DFT results

tetragonal Cs₃F₇Zn₂ [No. 139] by r²SCAN → density 5.32 g/cm³, energy above competing phases 23 meV/atom, cohesive energy 3.73 eV/atom
Rb2Sb4S7 [P21/c] by r²SCAN+rVV10 → bulk modulus 22 GPa
tetragonal CuGa₄InY [No. 123] by SevenNet-0 (machine-learned potential) → lowest optical phonon at the zone centre (negative if imaginary) 47.19 cm⁻¹
MnInBrCl2 [P21/m] by r²SCAN with spin–orbit coupling → magnetic anisotropy constant 0.10 MJ/m³, magnetic anisotropy energy 0.089 meV per magnetic atom
InSi6 [P-3m1] by r²SCAN → density 3.28 g/cm³, energy above competing phases 153 meV/atom, cohesive energy 4.19 eV/atom, states at Fermi level 0.24 per eV per atom
film of Sm₂O₂S(011̄1) [P3̄m1] on GaN(112̄0) [P6₃mc] by r²SCAN+rVV10 with HSE06 band edges (remark: 4f levels left out) → valence offset (film less substrate) -0.371 eV, conduction offset (film less substrate) 0.362 eV
orthorhombic AsCo₂GaPd₂ [No. 38], double counting: fixed, bands: pbesol, kelvin: 600 by PBEsol+DMFT at 600 K with a fixed double counting, paramagnetic → paramagnet's gap by DMFT 0.0 eV, mass enhancement by DMFT 2.35, electronic heat capacity coefficient γ by DMFT, per formula unit 48.7 mJ/(mol K²), paramagnet's largest lasting local moment along one axis by DMFT 0.78 μB, largest instantaneous local moment along one axis by DMFT 1.56 μB
tetragonal CuGeHf [No. 139] by r²SCAN → mean on site force constant (Hf) 185 N/m, mean on site force constant (Cu) 90 N/m, mean on site force constant (Ge) 183 N/m
monoclinic CeCl₈Na₂V [No. 10] by r²SCAN+U+rVV10 → net moment 0.0 μB per atom
K2LaTh5O11N [Cm] by HSE06 → energy of formation -3.3 eV per atom
orthorhombic AsAu₄BiIn₂ [No. 69], at the lattice parameters of In₂Au₄SbBi by MVS (remark: doubtful) → density of states within about 0.2 eV of the Fermi level 0.443 states/eV per atom
cubic B₇ClNi₃O₁₃ by r²SCAN+U → density 3.82 g/cm³
orthorhombic Fe₂In₄Sc₅ [No. 55] by r²SCAN → largest spin moment within a sphere 2.27 μB, best other order less best altermagnet -92 meV per magnetic atom
spodumene (AlLiO₆Si₂) by r²SCAN → energy of formation -3.0 eV per atom [expt.: formation enthalpy = -3055 kJ/mol (α-spodumene)]
tetragonal Ge₂InNd₂ [No. 127] by r²SCAN → permittivity at 633 nm (ε1) 4.2, permittivity at 633 nm (ε2) 25
Ba3CaSi2 [Ibam] by r²SCAN (remark: without LO-TO splitting) → top optical phonon 229 cm⁻¹
hexagonal Ge₂PtZr₆ [No. 189] by r²SCAN → interband ε2 (0.5 eV) 77, interband ε2 (0.75 eV) 43, interband ε2 (1 eV) 27, interband ε2 (1.25 eV) 29, interband ε2 (1.5 eV) 29, interband ε2 (2 eV) 20
Y2NCl3 [Pbcn], at 300 K by r²SCAN → cubic forces at classical thermal displacements percent of harmonic 15, four phonon percent of heat carrying phonons scattering 11, tunnelling percent of conductivity 20
orthorhombic Ca₂N₃V [No. 64] by r²SCAN → energy of formation -1.4 eV per atom
MgVO3 [Cmcm], temperature: 300, mass of: Mg, mass: 182.4 by Boltzmann equation in r²SCAN, with Mg's mass set to 182.4 → mean width of the phonons, as a share of their frequency, at 300 K by the Boltzmann equation in r2SCAN, with one element's mass changed 2.17 %, share of the lattice thermal conductivity that is tunnelling between modes at 300 K by the Boltzmann equation in r2SCAN, with one element's mass changed 2.54 %, share of the heat-carrying phonons' scattering that is by four-phonon collisions at 300 K by the Boltzmann equation in r2SCAN, with one element's mass changed 10.8 %, free path beyond which half of the heat is carried at 300 K by the Boltzmann equation in r2SCAN, with one element's mass changed 51.9 nm
monoclinic P₂Te [No. 12] by r²SCAN+rVV10 → theoretical band gap with spin-orbit coupling 0.00 eV
monoclinic Se₄Te₃ [No. 12] by r²SCAN with spin–orbit coupling (remark: The undoped crystal's own electrons and holes change the coefficient by 10 μV/K or more up to 10²¹ per cm³ at 300 K, up to 10²¹ at 600 K and up to 10²¹ at 900 K, and the second set's often at heavier doping and lower temperature too. Those values, of which some even have their sign reversed, hang on the overlap, and on giving electrons and holes the same relaxation time. r2SCAN can close a real gap. HSE06 gives these bands no gap) → undoped conductivity over relaxation time (300 K) 86 ×10¹⁸ per Ω m s, undoped conductivity over relaxation time (600 K) 83 ×10¹⁸ per Ω m s, undoped conductivity over relaxation time (900 K) 80 ×10¹⁸ per Ω m s
In3GaTe4 [Cmcm] by PBEsol → energy of formation -0.3 eV per atom
CdSiAsP [I212121] by r²SCAN with spin–orbit coupling → undoped conductivity over relaxation time (900 K) 0.00066 ×10¹⁸ per Ω m s
quasi-skutterudite Rh₄Sn₁₃Sr₃ [No. 223] by r²SCAN (remark: metallic, and in good metals electrons carry most of the heat) → bulk over shear modulus 2.19, longitudinal sound speed 3.99 km/s, transverse sound speed 2.13 km/s, mean sound speed 2.38 km/s, Debye temperature 245 K, minimum lattice thermal conductivity 0.55 W/(m K)
orthorhombic F₆O₉Si₂TiY₄ [No. 63], T = 600 K by r²SCAN → lattice thermal conductivity (a) 2.5 W/(m K), lattice thermal conductivity (b) 2.3 W/(m K), lattice thermal conductivity (c) 2.9 W/(m K)
triclinic La₂O₈RhRu [No. 2] by r²SCAN → electron mass (along [1−10]) 16 m_e
monoclinic O₈P₂SrZr [No. 12] by r²SCAN → bulk modulus 66 GPa
rhombohedral F₂O₂U [No. 166], negative charge carriers (e⁻) by HSE06 with spin–orbit coupling (remark: The electrons are so heavy that they may hop rather than move in bands, which the calculation assumes) → Seebeck coefficient at 600 K (doping 1e+18 per cm³) -891 μV/K, Seebeck coefficient at 600 K (doping 1e+19 per cm³) -692 μV/K, Seebeck coefficient at 600 K (doping 1e+20 per cm³) -494 μV/K, Seebeck coefficient at 600 K (doping 1e+21 per cm³) -294 μV/K
monoclinic Cl₅NaRbSc [No. 15] by r²SCAN+rVV10 → field gradient Vzz (Rb) -3.65 ×10²¹ V/m², field gradient's asymmetry (Rb) 0.48, quadrupole coupling size (Rb) 11.8 MHz, highest NQR line (Rb) 6.10 MHz, field gradient Vzz (Na) 0.89 ×10²¹ V/m², field gradient's asymmetry (Na) 0.35
orthorhombic BrClCrFIn [No. 25], alternating spin-up and spin-down (001) planes by r²SCAN → net moment 0.0 μB per atom
rhombohedral In₂Se₄Zn [No. 160] by r²SCAN+rVV10 → nearest neighbours (Zn–Se) 2.41 Å, nearest neighbours (In–Se) 2.56 Å